DFT results

SrSnN₂ (I4̄2d), in the CaSnN₂ lattice by mBJ → calculated E$_{gap}$ 2.9 eV